First-principles data

crystal & functional & remark & work of separation [J/m²] \\
\hline
tetragonal WSi2(001)/orthorhombic Y3TaO7(010) & r²SCAN+rVV10 & this method failed a lab check: work of separation & 1.26 \\